| Crystal | Symmetry | Theory | Result |
|---|---|---|---|
| FeCo₂Se₃ | R-3c, No. 167 | r²SCAN+rVV10 | volume of the unit cell (hexagonal axes, Z = 6) 595.4 Å³ |
| TlNaI₂ | P4/mmm, No. 123 | MACE-MPA-0 (machine-learned potential) | conventional cell volume (Z = 1) 146.9 Å³; volume per atom 36.72 Å³ |
| HfTi₄CN₄ | R3m, No. 160 | GFN1-xTB (tight binding) | unit cell volume (hexagonal axes, Z = 3) 288.6 Å³ |
| ThCo2B2C | I4/mmm | r²SCAN | unit-cell volume 134.6 Å³; number of atoms in the cell 12; volume per atom 11.22 Å³ |
| tetragonal zircon VBiO₄ | I4₁/amd, No. 141 | GGA-PBEsol | conventional cell volume 342.0 Å³; number of formula units Z 4; volume per atom 14.25 Å³ |
| Co₄Hf₆Si₃Ge₃ | Amm2, No. 38 | SevenNet-0 (machine-learned potential) | conventional cell volume 501.1 Å³; number of atoms in the cell 32 |
| Co₃Fe₁₃ | P4/mmm, No. 123 | MEAM (force field) | conventional cell volume (Z = 1) 186.4 Å³; volume per atom 11.65 Å³ |
| BeCo₄₇Si₂₃B | Pm, No. 6 | r²SCAN | conventional cell volume 745.2 Å³; number of formula units Z 1 |
| Hf2SiN4 | I-42d | GGA-PBE | unit cell volume 348.3 Å³; number of formula units Z 4 |
| SnCd₃Cu₂ | Cmmm, No. 65 | PET-OMAD-S (machine-learned potential) | volume of the conventional unit cell 216.8 Å³; number of atoms in the cell 12 |
| Hg₂CdS₃ | Cmc2₁, No. 36 | HSE | unit cell volume (24 atoms) 619.6 Å³; volume per atom 25.82 Å³ |
| C₁₈H₁₆Se₂ | P2₁/c, No. 14 | SevenNet-l3i5+D3(BJ) (machine-learned potential) | unit-cell volume 744.5 Å³; number of formula units Z 2 |